DFT results

4H-CSi [#186], silicon-on-carbon antisite defect next to an oxygen interstitial defect
functional: hybrid DFT (HSE06)
metastable trap level Et − Ev (2-/-): 2.37 eV
metastable trap depth Ec − Et (2-/-): 0.77 eV